Simulation summary

| Formula | Space group | Method | Remark | Magnetic moment per formula unit [μB] |
|---|---|---|---|---|
| Gd2RhIrB4 | P21/m | r2SCAN+rVV10 | the magnetic order is undecided | 14.01 |
| Cu2Ta3S6 | P63/mmc | DFT (r2SCAN) | - | 0.00 |
| Cs3Bi2V3O12 | R3c | DFT (r2SCAN) | - | 0.00 |
| DyMgB4 | Cmmm | DFT (r2SCAN) | 4f moments left out | 0.00 |
| U3Pd3Sb4 | I-43d | DFT (PBE) | - | 6.0 |
| La3YO6 | Pm | DFT (r2SCAN) | - | 0.00 |
| Tl2Ba3Se4 | P-3m1 | r2SCAN+rVV10 | - | 0.00 |
| MnSbO4 | P-1 | DFT (PBE) | - | 0.00 |
| Bi2SbTe4 | R-3m | r2SCAN+rVV10 | - | 0.00 |
| CsScSe2 | R-3m | DFT (r2SCAN) | - | 0.00 |
| Ba2CeNpS6 | P21/c | r2SCAN+rVV10 | - | 3.0 |
| Ti3Cr2C2N3 | I4mm | MS1 | another spin order may be lower | 5.05 |
| spinel CuCr2Se4 | - | DFT (PBEsol) | - | 5.15 |
| 1T-CrTe2 | - | hybrid DFT (HSE06) | - | 2.66 |
| CaYAl4 | F-43m | DFT (r2SCAN) | - | 0.00 |
| ErPdAsP | P4/nmm | hybrid DFT (HSE06) | another spin order may be lower | 3.22 |
| Co2Ni | I41/amd | DFT (r2SCAN) | - | 4.38 |
| D024 ZrPt3 | P63/mmc | DFT (r2SCAN) | - | 0.00 |
| NaBaRhSi | P4/nmm | r2SCAN+rVV10 | - | 0.00 |
| Cs2Mg3SnP4 | Cm | DFT (r2SCAN) | - | 0.00 |
| Zr5Ni2Al | I4/mmm | DFT (r2SCAN) | - | 0.00 |
| MnCo2Ni | P3m1 | DFT (r2SCAN) | another spin order may be lower | 7.44 |
| FeRhIrZn | F-43m | DFT (r2SCAN) | - | 4.29 |
| Fe4Co3Ni | Pmmm | GAM | another spin order may be lower | 18.16 |
| BiCr8Mo7F48 | R-3 | r2SCAN+U | the magnetic order is undecided | 3.00 |
| Mn2CrSbO6 | R3 | r2SCAN+U | - | 0.00 |
| Lu2Ag2In | P4/mbm | DFT (PBE) | - | 0.00 |
| KMn2Se2O10 | C2/m | DFT (r2SCAN) | another spin order may be lower | 7.01 |
| Ba2SbTe2F3 | P3m1 | r2SCAN+rVV10 | - | 0.00 |
| Ti4CuP | P4/mcc | DFT (r2SCAN) | - | 0.00 |
| Zr4B2BiS | P-6m2 | DFT (r2SCAN) | - | 0.00 |
| Mg4Zr | I4/mmm | DFT (r2SCAN) | - | 0.00 |